MgBe5B4O12 (P2/m, monoclinic) / MACE-MPA-0 (machine-learned potential) (remark: doubtful: the cell and its end members may not have kept one structure) / Mg3B2O6–Be3B2O6 mixing energy (Pnnm endmembers as reference): 55.61 meV per atom